Crystal; Symmetry; Functional; ⟨ħω_p⟩ [eV]
TiTaN2; P4/mmm; r2SCAN, from the Fermi surface; 9.57